DFT results

Na2YVF8 (Cmmm); r2SCAN+U; m_h* (∥ a): 30 mₑ; hole effective mass along the b axis: 44 mₑ
BaFe(BO3)2 (P-1, no. 2); r2SCAN+U; m_h* at 11° from [110]: 2.4 mₑ; m_h* at 17° from [1−10]: 8.5 mₑ; effective hole mass along a direction tilted 14° from the normal to the a–b plane: 15 mₑ
MgMn4Cr2O12 (C2, no. 5); r2SCAN+U+rVV10; m_h* (∥ a): 4.3 mₑ; hole effective mass along the b axis: 4.7 mₑ; m_h* (⊥ ab plane): 32 mₑ
Li3Tl3CdBr8 (R-3m, no. 166); r2SCAN+rVV10; m_h* (ab plane): 2.2 mₑ; m_h* along c: 0.32 mₑ